Formula	Space group	System	Functional	Remark	Result
orthorhombic Am2KFr2Si4O14	Cmmm	-	DFT (r2SCAN)	-	states at Fermi level with spin-orbit coupling 0.00 per eV per atom
SnSe2 on HfS3	-	-	r²SCAN+rVV10 with HSE06 band edges	this method failed a lab check: barrier for holes	hole barrier from the lower sheet into the upper -0.106 eV
orthorhombic MgSrN(010)	Cmcm	terminated by Sr over N	r²SCAN+rVV10	-	work function 3.0 eV
ScRuPtSn	I-4m2	(100) surface, 10.7 Å film	DFT (r2SCAN)	-	work function 4.0 eV
K3SbTe3	P213	-	r²SCAN and r²SCAN+rVV10	-	static permittivity 8
tetragonal Rb2SeBr4Cl2	I4/mmm	-	r²SCAN+rVV10	-	band centre from the valence band top (filled shells, Cl 3p) -1.84 eV
NbWS4	P2/m	-	r²SCAN+rVV10	-	density of states within about 0.2 eV of the Fermi level 0.516 states/eV per atom; shear modulus (Hill average) 29.52 GPa; Young's modulus (Hill average) 73.59 GPa; Poisson's ratio (Hill average) 0.246
tetragonal Ga7Ba2Si	P-4m2	-	DFT (r2SCAN)	-	permittivity at 633 nm (ε1) -0.20; permittivity at 633 nm (ε2) 26
cubic SrNa6Cl8	Fm-3m	-	r²SCAN+rVV10	-	energy above hull 44 meV/atom; cohesive energy 3.54 eV/atom; density 2.36 g/cm³
monoclinic C4H5CdN2O4P	P2_1/c	-	r²SCAN+rVV10	-	energy of formation -0.7 eV per atom
tetragonal Ir4Ca2Ge3As	P-4m2	-	DFT (r2SCAN)	-	interband ε2 (0.5 eV) 70; interband ε2 (0.75 eV) 34; interband ε2 (1 eV) 28; interband ε2 (1.25 eV) 29; interband ε2 (1.5 eV) 30; interband ε2 (2 eV) 17
cubic PaCeBa2O6	Fm-3m	-	DFT (r2SCAN)	-	field gradient Vzz (Ba) 0.00 ×10²¹ V/m²; field gradient Vzz (Ce) 0.00 ×10²¹ V/m²; field gradient Vzz (Pa) 0.00 ×10²¹ V/m²; field gradient Vzz (O) -3.38 ×10²¹ V/m²; field gradient's asymmetry (O) 0.00; quadrupole coupling size (O) 2.09 MHz
tetragonal Hf3GeO8	I-42m	O_{i} defect, at the chemical potential limit most favorable to the defect	r²SCAN with HSE06 band edges	-	formation energy with Fermi level at valence band top (charge +2) 1.89 eV; formation energy with Fermi level at valence band top (charge +1) 2.43 eV; formation energy with Fermi level at valence band top (charge 0) 3.36 eV; formation energy with Fermi level at valence band top (charge -1) 6.16 eV; formation energy with Fermi level at valence band top (charge -2) 8.42 eV
triclinic GaAlZn3CdAg2S8	P1	-	DFT (PBEsol)	-	energy of formation -0.7 eV per atom
trigonal Nb2TaTe2Se4	P3m1	-	r²SCAN+rVV10	-	net moment 0.0 μB per atom
Ca2CoWO6	R3	-	r²SCAN+U	-	electron mass (in the ab plane) 1.8 m_e; electron mass (along c) 37 m_e
monoclinic C12H8Ag2FeN8(001)	C2/c	terminated by a half layer of Ag over CH, from the bulk band edges	hybrid DFT (HSE06)	-	surface electron affinity 2.8 eV
monoclinic Sc6As2Te3S	C2/m	-	DFT (r2SCAN)	-	permittivity at 633 nm (ε1) 3.7; permittivity at 633 nm (ε2) 9.4
double perovskite PtCoLa2O6	-	300 K	r²SCAN+U	-	frequency below which heat is carried (50%) 53 cm-1; frequency below which heat is carried (90%) 150 cm-1
monoclinic germanium arsenide	C2/m	-	r²SCAN+rVV10 and r²SCAN	-	electron Frohlich coupling 0.038; electron polaron binding 0.92 meV; electron polaron mass 0.12 m_e; hole Frohlich coupling 0.080; hole polaron binding 2.0 meV; hole polaron mass 0.32 m_e
orthorhombic AgTaP4O13	P2_12_12_1	-	DFT (r2SCAN)	-	electrons per atom (filled shells, Ag 4d) 9.9; band centre from the valence band top (filled shells, Ag 4d) -0.54 eV; electrons per atom (filled shells, Ta 5d) 2.3; band centre from the valence band top (filled shells, Ta 5d) -6.75 eV; electrons per atom (filled shells, P 3p) 1.0; band centre from the valence band top (filled shells, P 3p) -7.00 eV
Rb2BaCd2O4	C2/m	-	DFT (r2SCAN)	-	lowest optical phonon at the zone centre (negative if imaginary) 57.69 cm⁻¹; mean electronic relative permittivity 3.529; long-wavelength refractive index (mean over directions) 1.879
hexagonal YCu5(10-10)/hexagonal CaIn2P2(0001)	-	-	r²SCAN+rVV10	this method failed a lab check: work of separation	work of separation 2.22 J/m²
orthorhombic yttrium fluoride	-	F 1s core electrons, reference: LiF, in space group 225	DFT (r2SCAN)	-	binding energy shift -0.39 eV; initial state part of the shift 0.44 eV; screening part of the shift -0.83 eV